First-principles data

r²SCAN gives NbIrB3 (Cmcm, orthorhombic) an electrons per atom (filled shells, Nb 4d) of 4.1, a band centre from the Fermi level (filled shells, Nb 4d) of -4.54 eV, an electrons per atom (filled shells, Ir 5d) of 7.7, a band centre from the Fermi level (filled shells, Ir 5d) of -4.35 eV, an electrons per atom (filled shells, B 2p) of 2.5 and a band centre from the Fermi level (filled shells, B 2p) of -6.39 eV. r²SCAN+rVV10 gives C14H11ClN2O4S (P21, monoclinic) an electrons per atom (filled shells, C 2p) of 2.7, a band centre from the valence band top (filled shells, C 2p) of -4.55 eV, an electrons per atom (filled shells, H 1s) of 0.6, a band centre from the valence band top (filled shells, H 1s) of -5.99 eV, an electrons per atom (filled shells, O 2p) of 4.8 and a band centre from the valence band top (filled shells, O 2p) of -3.46 eV. r²SCAN+rVV10 gives C18H15NO6 (P-1, triclinic) an electrons per atom (filled shells, N 2p) of 1.8 and a band centre from the valence band top (filled shells, N 2p) of -7.75 eV. r²SCAN gives Ti2Mn5AlB2 (P4/mbm, tetragonal) an electrons per atom (filled shells, Ti 3d) of 2.9, a band centre from the Fermi level (filled shells, Ti 3d) of -1.93 eV, an electrons per atom (filled shells, Mn 3d) of 5.8, a band centre from the Fermi level (filled shells, Mn 3d) of -2.33 eV, an electrons per atom (filled shells, Al 3p) of 2.6 and a band centre from the Fermi level (filled shells, Al 3p) of -3.27 eV. r²SCAN gives MnGeOS (Pbca, orthorhombic) an electrons per atom (filled shells, Mn 3d) of 5.3, a band centre from the valence band top (filled shells, Mn 3d) of -3.05 eV, an electrons per atom (filled shells, Ge 4s) of 1.4, a band centre from the valence band top (filled shells, Ge 4s) of -6.97 eV, an electrons per atom (filled shells, Ge 4p) of 1.5 and a band centre from the valence band top (filled shells, Ge 4p) of -4.37 eV. r²SCAN gives Zr3Pd4As4 (Pm) an electrons per atom (filled shells, As 4p) of 3.7 and a band centre from the Fermi level (filled shells, As 4p) of -4.03 eV. r²SCAN predicts that Na4PbCe3S8 (R-3m, rhombohedral) has an electrons per atom (filled shells, Pb 6s) of 1.9, a band centre from the Fermi level (filled shells, Pb 6s) of -6.71 eV, an electrons per atom (filled shells, Pb 6p) of 1.5 and an electrons per atom (filled shells, Ce 5d) of 1.9. r²SCAN gives YPd4Ga2 (P42/mnm) an electrons per atom (filled shells, Ga 4p) of 2.2 and a band centre from the Fermi level (filled shells, Ga 4p) of -3.33 eV. r²SCAN predicts that YbPtGe (Pnma, orthorhombic) has an electrons per atom (filled shells, Yb 5d) of 1.9, a band centre from the Fermi level (filled shells, Yb 5d) of -3.87 eV, an electrons per atom (filled shells, Yb 4f) of 13.7, a band centre from the Fermi level (filled shells, Yb 4f) of -0.33 eV, an electrons per atom (filled shells, Pt 5d) of 8.9 and a band centre from the Fermi level (filled shells, Pt 5d) of -3.65 eV. r²SCAN predicts that Ca8Mg2Cu (C2/m, monoclinic) has an electrons per atom (filled shells, Cu 3d) of 9.9 and a band centre from the Fermi level (filled shells, Cu 3d) of -2.83 eV. r²SCAN+rVV10 predicts that C12H9I2N3Pb (Cc) has an electrons per atom (filled shells, N 2p) of 3.6, a band centre from the valence band top (filled shells, N 2p) of -5.52 eV, an electrons per atom (filled shells, H 1s) of 0.6, a band centre from the valence band top (filled shells, H 1s) of -6.88 eV, an electrons per atom (filled shells, I 5p) of 5.5 and a band centre from the valence band top (filled shells, I 5p) of -1.46 eV. r²SCAN gives CsTlF3 (Fm-3m) an electrons per atom (filled shells, F 2p) of 5.7 and a band centre from the valence band top (filled shells, F 2p) of -3.07 eV. r²SCAN gives Cs3SiF7 (P4/mbm, tetragonal) an electrons per atom (filled shells, Cs 5p) of 5.9, a band centre from the valence band top (filled shells, Cs 5p) of -5.49 eV, an electrons per atom (filled shells, Si 3p) of 0.6, a band centre from the valence band top (filled shells, Si 3p) of -5.24 eV, an electrons per atom (filled shells, F 2p) of 5.7 and a band centre from the valence band top (filled shells, F 2p) of -2.78 eV. r²SCAN predicts that EuPt4Hg (F-43m, cubic) has an electrons per atom (filled shells, Hg 5d) of 9.9 and a band centre from the Fermi level (filled shells, Hg 5d) of -7.22 eV. r²SCAN gives Ni3Cu13 (Amm2) an electrons per atom (filled shells, Ni 3d) of 9.0, a band centre from the Fermi level (filled shells, Ni 3d) of -1.49 eV, an electrons per atom (filled shells, Cu 3d) of 9.8 and a band centre from the Fermi level (filled shells, Cu 3d) of -3.03 eV. r²SCAN gives Ti5Zn (P-62m) an electrons per atom (filled shells, Ti 3d) of 3.0, a band centre from the Fermi level (filled shells, Ti 3d) of -1.13 eV, an electrons per atom (filled shells, Zn 3d) of 9.9 and a band centre from the Fermi level (filled shells, Zn 3d) of -6.91 eV.